When La$_2$Ga$_2$Ge (space group Cmcm) is calculated with r2SCAN (remark: metallic, and in good metals electrons carry most of the heat), the Pugh's ratio B/G is 1.51, the longitudinal elastic wave velocity (v$_l$) is 4.48 km/s, the transverse elastic wave velocity v$_t$ is 2.66 km/s, the average speed of sound is 2.94 km/s, the Θ$_D$ is 299 K and the κ$_{ph}$,min is 0.64 W/m-K.
We ran r2SCAN on GdCr$_2$Si$_2$ (space group I4/mmm) (remark: metallic, and in good metals electrons carry most of the heat) and found that its Pugh's ratio B/G is 1.41, its longitudinal elastic wave velocity (v$_l$) is 5.60 km/s, its transverse elastic wave velocity v$_t$ is 3.38 km/s, its average speed of sound is 3.74 km/s, its Θ$_D$ is 431 K and its κ$_{ph}$,min is 1.0 W/m-K.
We ran r2SCAN on CsBeAsO$_4$ (space group Pna2$_1$) and found that its Pugh's ratio B/G is 1.80, its longitudinal elastic wave velocity (v$_l$) is 4.74 km/s, its transverse elastic wave velocity v$_t$ is 2.68 km/s, its average speed of sound is 2.98 km/s, its Θ$_D$ is 357 K and its κ$_{ph}$,min is 0.91 W/m-K.
We ran r²SCAN+rVV10 on Na2CeCu2Te4 (space group C2/m) (remark: metallic, and in good metals electrons carry most of the heat) and found that its Pugh's ratio B/G is 2.89, its longitudinal elastic wave velocity (v$_l$) is 2.78 km/s, its transverse elastic wave velocity v$_t$ is 1.35 km/s, its average speed of sound is 1.52 km/s, its Θ$_D$ is 150 K and its κ$_{ph}$,min is 0.34 W/m-K.
We ran r2SCAN on YAg$_2$InO$_4$ (space group P$\bar{3}$m1) and found that its Pugh's ratio B/G is 3.97, its longitudinal elastic wave velocity (v$_l$) is 4.99 km/s, its transverse elastic wave velocity v$_t$ is 2.17 km/s, its average speed of sound is 2.45 km/s, its Θ$_D$ is 291 K and its κ$_{ph}$,min is 0.83 W/m-K.
We ran r²SCAN+rVV10 on AgAu$_2$GeTe$_4$ (space group I$\bar{4}$2m) (remark: metallic, and in good metals electrons carry most of the heat) and found that its Pugh's ratio B/G is 4.61, its longitudinal elastic wave velocity (v$_l$) is 3.13 km/s, its transverse elastic wave velocity v$_t$ is 1.28 km/s, its average speed of sound is 1.45 km/s, its Θ$_D$ is 139 K and its κ$_{ph}$,min is 0.33 W/m-K.
When MnAu$_2$F$_8$ (space group P2$_1$/c) is calculated with r²SCAN+U, the Pugh's ratio B/G is 1.83, the longitudinal elastic wave velocity (v$_l$) is 2.48 km/s, the transverse elastic wave velocity v$_t$ is 1.40 km/s, the average speed of sound is 1.55 km/s, the Θ$_D$ is 189 K and the κ$_{ph}$,min is 0.49 W/m-K.
When Sr$_2$PdSn (space group Amm2) is calculated with r2SCAN (remark: metallic, and in good metals electrons carry most of the heat), the Pugh's ratio B/G is 3.01, the longitudinal elastic wave velocity (v$_l$) is 3.14 km/s, the transverse elastic wave velocity v$_t$ is 1.51 km/s, the average speed of sound is 1.69 km/s, the Θ$_D$ is 158 K and the κ$_{ph}$,min is 0.34 W/m-K.
We ran r2SCAN on MgPt$_5$Bi (space group P4/mmm) (remark: metallic, and in good metals electrons carry most of the heat) and found that its Pugh's ratio B/G is 2.74, its longitudinal elastic wave velocity (v$_l$) is 3.94 km/s, its transverse elastic wave velocity v$_t$ is 1.95 km/s, its average speed of sound is 2.19 km/s, its Θ$_D$ is 251 K and its κ$_{ph}$,min is 0.64 W/m-K.
We ran r2SCAN on pyrochlore Y$_2$Rh$_2$O$_7$ (remark: metallic, and in good metals electrons carry most of the heat) and found that its Pugh's ratio B/G is 2.23, its longitudinal elastic wave velocity (v$_l$) is 7.25 km/s, its transverse elastic wave velocity v$_t$ is 3.84 km/s, its average speed of sound is 4.29 km/s, its Θ$_D$ is 561 K and its κ$_{ph}$,min is 1.6 W/m-K.
We ran r2SCAN on UO2Cl2 (space group Pnma) and found that its Pugh's ratio B/G is 1.63, its longitudinal elastic wave velocity (v$_l$) is 3.10 km/s, its transverse elastic wave velocity v$_t$ is 1.80 km/s, its average speed of sound is 2.00 km/s, its Θ$_D$ is 214 K and its κ$_{ph}$,min is 0.48 W/m-K.
We ran r2SCAN on ordered LaMg$_{1.5}$Zn$_{1.5}$ (space group R3m) (remark: metallic, and in good metals electrons carry most of the heat) and found that its Pugh's ratio B/G is 1.63, its longitudinal elastic wave velocity (v$_l$) is 4.32 km/s, its transverse elastic wave velocity v$_t$ is 2.51 km/s, its average speed of sound is 2.78 km/s, its Θ$_D$ is 291 K and its κ$_{ph}$,min is 0.64 W/m-K.